DFT results

r2SCAN meta-GGA run on Li4MgZr15N20 [P4/m] finished: minimum plasma frequency over polarization directions = 4.43 eV, median-to-maximum ratio of the plasma frequencies along the three principal axes = 0.83, total solar absorptance of a smooth, flat surface = 48 %, luminous transmittance in daylight (10 nm film) = 84 %, negative of the ratio of the real to the imaginary part of the permittivity at 633 nm = 0.00, optical reflectivity at a wavelength of 633 nm = 3 %
r2SCAN meta-GGA run on La2NdTe3 [P-62m] finished: minimum plasma frequency over polarization directions = 1.77 eV, median-to-maximum ratio of the plasma frequencies along the three principal axes = 0.90, total solar absorptance of a smooth, flat surface = 69 %, luminous transmittance in daylight (10 nm film) = 65 %, negative of the ratio of the real to the imaginary part of the permittivity at 633 nm = 0.00, optical reflectivity at a wavelength of 633 nm = 25 %
r2SCAN meta-GGA run on La3RhSn [Pnma], wavelength: 633, thickness: 10 finished: minimum plasma frequency over polarization directions = 1.84 eV, median-to-maximum ratio of the plasma frequencies along the three principal axes = 0.93, optical reflectivity at a wavelength of 633 nm = 52 %, negative of the ratio of the real to the imaginary part of the permittivity at 633 nm = 0.00, L* colour parameter = 75, red–green coordinate a* = 2
r2SCAN meta-GGA run on ScTiN2 [R-3m] finished: minimum plasma frequency over polarization directions = 5.61 eV, median-to-maximum ratio of the plasma frequencies along the three principal axes = 1, total solar absorptance of a smooth, flat surface = 46 %, luminous transmittance in daylight (200 nm film) = 1 %, negative of the ratio of the real to the imaginary part of the permittivity at 555 nm = 0.00, optical reflectivity at a wavelength of 555 nm = 19 %